First-principles data

InBP2 (P-4m2, #115)
functional: PBEsol
unit cell volume: 70.09 Å³
number of formula units Z: 1